DFT (PBEsol) gives Na3SH (space group Pm-3m) a volume of the unit cell (Z = 1) of 83.89 Å³.
DFT (r2SCAN) predicts that Ga2Se5 (space group No. 15) has a volume of the unit cell of 2247 Å³ and a number of atoms in the cell of 84.
DFT (LDA) predicts that sodium bismuth sulfide (space group No. 166) has a volume of the unit cell (hexagonal axes, 12 atoms) of 273.5 Å³.
r2SCAN+rVV10 predicts that SnCdCa2Br8 (space group No. 10) has a volume of the unit cell of 381.6 Å³ and a number of formula units Z of 1.
PW91 gives rock-salt lutetium monosulfide a volume of the unit cell of 156.5 Å³ and a number of atoms in the cell of 8.
DFT (PBEsol) gives Ba2PtH4 (space group I4/mmm) a volume of the unit cell (Z = 2) of 232.9 Å³.
GFN1-xTB (tight binding) gives cubic boron phosphide a volume of the unit cell (Z = 4) of 95.75 Å³.
r2SCAN+rVV10 gives HgCdO2 (space group C2/m) a volume of the unit cell of 120.2 Å³, a number of atoms in the cell of 8 and a volume per atom of 15.03 Å³.